nickel aluminum boride (Ni8Al3B) in P422 was studied in r2SCAN, where its unit-cell volume equals 133.2 Å³, its number of atoms in the cell equals 12 and its volume per atom equals 11.10 Å³.

Within r2SCAN, FrHF2 in I4/mcm is found to have a unit-cell volume (16 atoms) of 313.3 Å³.

potassium uranium sulfide (KUS3) in Pnma was studied in r2SCAN, where its unit-cell volume (20 atoms) equals 552.2 Å³.

Within PBE, cesium hafnium telluride (Cs2HfTe3) in Ima2 is found to have a unit-cell volume (Z = 4) of 1035 Å³ and a volume per atom of 43.11 Å³.

hafnium tin selenide (HfSnSe4) in P2/m was studied in PBE+D3(BJ), where its unit-cell volume (6 atoms) equals 151.2 Å³.

hcp Tc in P63/mmc was studied in revPBE, where its unit-cell volume equals 29.14 Å³ and its number of atoms in the cell equals 2.

ZrNiAl in P-62m was studied in PET-OMat-S (machine-learned potential), where its unit-cell volume equals 144.1 Å³, its number of atoms in the cell equals 9 and its volume per atom equals 16.01 Å³.

Within PET-OMAD-S (machine-learned potential), intermetallic HfGa3 in Fmmm is found to have a unit-cell volume of 265.3 Å³, a number of atoms in the cell of 16 and a volume per atom of 16.58 Å³.

intermetallic CaMg2La in Fm-3m was studied in BLYP, where its unit-cell volume (Z = 4) equals 514.1 Å³.

Within PBE, hafnium niobium carbide (HfNbC2) in P4/mmm is found to have a unit-cell volume (4 atoms) of 47.41 Å³ and a volume per atom of 11.85 Å³.

In4Ga3P2As5 in R3m was studied in PBEsol, where its unit-cell volume (hexagonal axes, 42 atoms) equals 1051 Å³.

titanium tin nitride (Ti3SnN) in P4/mmm was studied in PBEsol, where its unit-cell volume (5 atoms) equals 71.95 Å³.

lithium niobium vanadium oxide (Li3Nb2VO6) in C2/m was studied in r2SCAN+U, where its unit-cell volume (24 atoms) equals 228.2 Å³.

Within r2SCAN, intermetallic Gd3Pt4Zn4 in Immm is found to have a unit-cell volume (Z = 2) of 419.5 Å³.

Within r2SCAN+rVV10, Ni2SbP in P212121 is found to have a unit-cell volume of 238.2 Å³, a number of formula units Z of 4 and a volume per atom of 14.89 Å³.

KCuHfTe2S in Cmcm was studied in r2SCAN+rVV10, where its unit-cell volume equals 611.0 Å³ and its number of formula units Z equals 4.